{"compound": "monoclinic Zr3CN2", "space_group": "P21/m, no. 11", "method": "r²SCAN", "cell volume (Z = 2) [Å³]": 149.1}
{"compound": "WMo2TaSe8", "space_group": "P3m1", "method": "vdW-DF2", "unit cell volume [Å³]": 286.6, "number of atoms in the cell": 12}
{"compound": "trigonal Sr2H3I", "space_group": "P-3m1, no. 164", "method": "GGA-PBE", "volume of the unit cell (6 atoms) [Å³]": 120.6}
{"compound": "Sb4Se3Te3", "space_group": "Cm", "method": "GGA-PBEsol", "unit cell volume [Å³]": 569.3, "number of formula units Z": 2}
{"compound": "hexagonal CaMoN2", "space_group": "P63/mmc, no. 194", "method": "HSE", "unit cell volume (8 atoms) [Å³]": 88.34, "volume per atom [Å³]": 11.04}
{"compound": "rhombohedral Au5Ag2", "space_group": "R-3m, no. 166", "method": "EAM (force field)", "volume of the conventional unit cell (hexagonal axes) [Å³]": 354.3, "number of formula units Z": 3, "volume per atom [Å³]": 16.87}
{"compound": "tetragonal Cd2SnGeN4", "space_group": "I-4, no. 82", "method": "WC", "cell volume V [Å³]": 227.0, "number of formula units Z": 2}
{"compound": "tetragonal FeCoB2", "space_group": "I-4m2, no. 119", "method": "LDA", "conventional cell volume [Å³]": 121.1, "number of atoms in the cell": 16}
{"compound": "rhombohedral CsCl3", "space_group": "R-3m, no. 166", "method": "r²SCAN", "unit-cell volume (hexagonal axes, 12 atoms) [Å³]": 388.0}
{"compound": "triclinic LiMn(CO3)2", "space_group": "P-1, no. 2", "method": "HSE", "cell volume V (Z = 1) [Å³]": 94.20}
{"compound": "KH", "space_group": "Fm-3m", "method": "TPSS", "cell volume (Z = 4) [Å³]": 183.8}
{"compound": "tetragonal TiNb2Ga", "space_group": "P42/mmc, no. 131", "method": "GGA-PBE", "volume of the unit cell (Z = 2) [Å³]": 136.6, "volume per atom [Å³]": 17.07}